Simulation summary

## BaSrAg2Se2F2 (space group P4mm), at a temperature of 300 K
r²SCAN results
κ-weighted median phonon group velocity for transport along the least conductive direction: 1.7 km/s
median lifetime of heat-carrying phonons along the direction of lowest thermal conductivity: 9.5 ps

## rubidium vanadium oxide (Rb2VO3) (space group Cmcm)
r2SCAN+U results
MFA critical temperature Tc: 118 K
ΘCW: 118 K

## Y6SiSe3S2 (space group C2/m)
GGA-PBEsol results
DOS within ~0.4 eV of EF: 0.373 states/eV per atom

## La-Ag-Al compound LaAg2Al3 (space group P6/mmm), (10-10) slab
the study of adsorption in HSE06 (starting from r2SCAN's structures) results
COOH adsorption energy (HSE06): -1.84 eV
HCOO adsorption energy (HSE06): -3.07 eV
HSE06-calculated ΔΔE_ads(COOH − HCOO): 1.233 eV

## calcium bismuth oxide (Ca10Bi4O3) (space group I4/mmm)
r2SCAN+rVV10 results
Im ε_inter at ħω = 0.5 eV: 31
Im ε_inter at ħω = 0.75 eV: 13
Im ε_inter at ħω = 1 eV: 9.3
Im ε_inter at ħω = 1.25 eV: 4.2
Im ε_inter at ħω = 1.5 eV: 2.1
Im ε_inter at ħω = 2 eV: 0.58

## NiPd2Cd (space group P4/mmm)
GGA-PBEsol results
shear elastic modulus: 50 GPa
Young's modulus of elasticity: 137 GPa

## Th-Ni-Zn compound Th2Ni11Zn6 (space group R-3m), (11-20) slab, NSP calculation
r²SCAN results
surface formation energy: 1.64 J/m2

## C4S6 (space group P2_1/c)
r2SCAN+rVV10 results
E_form: 0.32 eV per atom

## Tl3UCl7 (space group P1)
r2SCAN+U results
depth of the opposite-spin VBM below the overall VBM: 0.61 eV
energy separation between the spin-up and spin-down conduction band minima: 1.04 eV

## TiVRu2 (space group P4/mmm)
r²SCAN results
Ti-site Vzz: 0.01 ×10²¹ V/m²
V-site Vzz: 0.88 ×10²¹ V/m²
EFG asymmetry parameter η at the V site: 0.00
magnitude of CQ(V): 1.11 MHz
highest nuclear quadrupole resonance frequency of vanadium: 0.238 MHz
Ru-site Vzz: 2.01 ×10²¹ V/m²

## Sr2SI2 (space group P-3m1)
r2SCAN+D3(BJ) results
hole eff. mass (directional harmonic avg.): 0.741 mₑ
median of the optical transition energies: 7.346 eV

## rubidium barium plutonium oxide (RbBaPuO4) (space group I4mm)
r2SCAN+U results
average partial charge on rubidium by Bader partitioning: 0.83 e
average partial charge on barium by Bader partitioning: 1.59 e
average partial charge on plutonium by Bader partitioning: 2.54 e
average partial charge on oxygen by Bader partitioning: -1.24 e